First-principles data

CrP2 on top of SiGe(100) / DFT (r2SCAN) / interface energy E_int: 1.14 J/m2
CdAs2 (cadmium arsenide) in I4_122, Au(Cd) defect, substituted fraction x = 1/8 / DFT (r2SCAN) / theoretical width of the largest electronic gap close to E_F: 0.267 eV / theoretical highest occupied to lowest unoccupied eigenvalue gap: 0.000 eV [experiment: undoped CdAs2 (I4122): band gap = 1.0 eV (298 K)]
Rb4Mg3H10 in Cmce, Er on Mg's site, site 8f at 0 0.12 0.84, in equilibrium with the phases into which the crystal would decompose / r2SCAN with HSE06 band edges / formation energy (charge +1, Fermi level at VBM): -1.24 eV / formation energy (charge 0, Fermi level at VBM): 1.75 eV / formation energy (charge -1, Fermi level at VBM): 5.89 eV / formation energy (charge -2, Fermi level at VBM): 10.60 eV / formation energy (charge -3, Fermi level at VBM): 15.69 eV
Mg7Ga in I4/mmm / DFT (r2SCAN) (remark: metallic, and in good metals electrons carry most of the heat) / B/G ratio: 1.80 / longitudinal sound velocity: 5.63 km s⁻¹ / v_t: 3.18 km s⁻¹ / average sound velocity: 3.54 km s⁻¹ / Debye temp.: 379 K / κ_L,min: 0.87 W/(m·K)